Simulation summary

Formula, Space group, Case, Theory, Result, expt.
alpha-lanthanum carbide, -, (001) in-plane biaxial strain of +2.4%, DFT-PBEsol, "density of states within about 0.2 eV of the Fermi level 0.347 states/eV per atom; mean Fermi velocity 7.173 10⁵ m/s; Drude plasma energy (mean over directions) 5.594 eV; Drude plasma energy (in the basal plane) 5.095 eV; Drude plasma energy (along c) 6.478 eV; resistivity times mean free path, ρλ (mean over directions) 12.68 10⁻¹⁶ Ω m²", -
HfZnZr2, "P4/mmm, No. 123", -, PBEsol with the coupling to phonons, Sommerfeld coefficient γ 18.71 mJ/(mol K²), -
scheelite-type barium tungsten oxide, "I41/a, No. 88", -, DFT-PBEsol, shear modulus (Hill average) 25.09 GPa; Young's modulus (Hill average) 66.47 GPa; elastic constant C11 98.06 GPa; elastic constant C12 59.62 GPa; elastic constant C13 44.00 GPa, -
MgTeZr2, "Fm-3m, No. 225", -, r2SCAN+rVV10, net magnetic moment 0.00 μB per atom, -
Ba3I2O5Tb2, "I4/mmm, No. 139", -, r2SCAN+rVV10, bulk modulus 46 GPa, -
NaZnSb (sodium zinc antimonide), "P4/nmm, No. 129", 3 GPa, PBE+SOC, density of states within about 0.2 eV of the Fermi level 0.080 states/eV per atom, -
InSe (indium(II) selenide), "R3m, No. 160", -, PET-MAD-S 1.6+D3(BJ) (machine-learned potential), volume 29.2 Å³ per atom, -
Ti5Zr, "P-6m2, No. 187", "ε_[11-20] = +2%, uniaxial", EAM (force field), volume 18.9 Å³ per atom, -
Br2CCu2O3, "P2/c, No. 13", -, r2SCAN+rVV10, volume 15.6 Å³ per atom, -
Sr2PCl, R-3m, -, DFT-r2SCAN, theoretical band gap 1.79 eV, -
U2BC2, I4/mmm, -, DFT-r2SCAN, lead of parallel spins over the best other order -36 meV per magnetic atom, -
Ca2IN, "P63/mmc, No. 194", -, DFT-HSE06, volume 22.8 Å³ per atom, -
CrN4Ta3, "R-3m, No. 166", -, MACE-MPA-0 (machine-learned potential), elastic constant C11 332.2 GPa; elastic constant C12 219.4 GPa; elastic constant C13 271.6 GPa; elastic constant C33 375.6 GPa; elastic constant C44 101.7 GPa, -
KTl5, "F-43m, No. 216", -, "a learned potential, on a structure that the potential relaxed and DFT didn't", "volume by a learned potential, on a structure that it relaxed and DFT didn't 30.37 Å³ per atom; formation energy by a learned potential, on a structure that it relaxed and DFT didn't -0.024 eV per atom; energy above rivals by a learned potential, on a structure that it relaxed and DFT didn't 53 meV per atom", -
Nb (niobium metal), -, 8 GPa, PET-OMAD-S (machine-learned potential), longitudinal speed of sound in a polycrystal 4.783 km/s; transverse speed of sound in a polycrystal 1.697 km/s; elastic Debye temperature 224.7 K, "Nb (Im-3m) at ambient pressure: longitudinal speed of sound = 5068 m/s (293 K), transverse speed of sound = 2092 m/s, or 2.092 km/s (293 K), Debye temperature = 275 K (low-temperature value)"
B2MoNb2, "P4/mbm, No. 127", -, DFT-r2SCAN, net magnetic moment 0.00 μB per atom, -
HgSe2TeZn2, "P3m1, No. 156", -, Stillinger-Weber (force field), shear modulus (Hill average) 23.31 GPa; Young's modulus (Hill average) 62.10 GPa; elastic constant C11 103.9 GPa; elastic constant C12 49.76 GPa; elastic constant C13 40.05 GPa; elastic constant C33 89.90 GPa, -
Mg(OH)Cl, P63mc, -, r2SCAN+D3, net magnetic moment 0.00 μB per atom, -
ordered Mg3.5Cd0.5Ta2O9, "P3, No. 143", -, r2SCAN+rVV10, density 6.56 g/cm³; energy above competing phases 11 meV/atom; cohesive energy 6.31 eV/atom, -
HfN3Zr2, "I4/mmm, No. 139", -, DFT-PBEsol, volume 11.6 Å³ per atom, -
Be2N3P, "Cmc21, No. 36", -, DFT-PBE, shear modulus 180 GPa; Young's modulus 423 GPa, -
KPtTaTe3, "Cmcm, No. 63", -, DFT-r2SCAN, formation energy -0.53 eV per atom, -
ε-ZrH2, I4/mmm, at 16 GPa, DFT-PBEsol, "resistivity times mean free path, ρλ (in the basal plane) 19.22 10⁻¹⁶ Ω m²; resistivity times mean free path, ρλ (along c) 17.20 10⁻¹⁶ Ω m²", -
K3SbTe4, I-43m, -, DFT-r2SCAN, volume 39.3 Å³ per atom, -